Calculated properties

compound & symmetry & theory & result \\
\hline
Hg2MgTe3 & I4/mmm & MACE-MPA-0 (machine-learned potential) & conventional cell volume (Z = 2) 356.0 Å³ \\
Ga8PAs6Sb & R3m, no. 160 & r²SCAN & unit-cell volume (hexagonal axes) 1111 Å³; number of atoms in the cell 48 \\
Zr3BC3 & P4/mmm, no. 123 & MS-B86bl & volume of the unit cell (Z = 1) 86.91 Å³ \\
BaRhBN & P4/nmm, no. 129 & r²SCAN & unit cell volume 127.3 Å³; number of atoms in the cell 8; volume per atom 15.91 Å³ \\
TaSnTe4 & P2/m, no. 10 & r2SCAN+rVV10 & cell volume (6 atoms) 184.8 Å³; volume per atom 30.81 Å³ \\
CaAlLaAg & P4mm, no. 99 & PET-OMat-S (machine-learned potential) & volume of the conventional unit cell (Z = 1) 106.9 Å³ \\
aluminate sodalite Ca4Al6O12S & - & GGA-PBE & volume of the conventional unit cell (Z = 2) 752.6 Å³ \\
MoPt3Ni3 & P6_3/m, no. 176 & EAM (force field) & unit-cell volume 179.9 Å³; number of formula units Z 2 \\
Na3BiAs6Se12 & P-3, no. 147 & HSE & volume of the conventional unit cell 629.9 Å³; number of atoms in the cell 22 \\
ZnIn2(P2S6)2 & P2, no. 3 & r2SCAN+rVV10 & cell volume 414.2 Å³; number of formula units Z 1; volume per atom 21.80 Å³ \\
Cu2GeTe2Se & Imm2, no. 44 & r²SCAN & volume of the conventional unit cell 300.4 Å³; number of atoms in the cell 12; volume per atom 25.03 Å³ \\
SnHg2ZnTe4 & R3m & PET-OMat-S (machine-learned potential) & conventional cell volume (hexagonal axes) 893.7 Å³; number of atoms in the cell 24; volume per atom 37.24 Å³ \\